Calculated properties

DFT-HSE06 gives rhombohedral MoCs₃O₃H₃ (space group R3, #146) a volume of the unit cell (hexagonal axes, 30 atoms) of 622.1 Å³.